r2SCAN+rVV10 predicts that orthorhombic KNp2Se6 (space group Immm) has an occupied Se 4p band center relative to the Fermi level of -2.91 eV.

r2SCAN+rVV10 gives Y2SbTe (space group R3m) an occupied Te 5s band center relative to the Fermi level of -12.22 eV, a per-atom electron population of the occupied Te(5p) states of 4.6 and an occupied Te 5p band center relative to the Fermi level of -3.87 eV.

r2SCAN+rVV10 gives CsNiUS3 (space group Cmcm) an occupied U 5f band center relative to the Fermi level of -1.02 eV, a per-atom electron population of the occupied S(3p) states of 4.6 and an occupied S 3p band center relative to the Fermi level of -3.69 eV.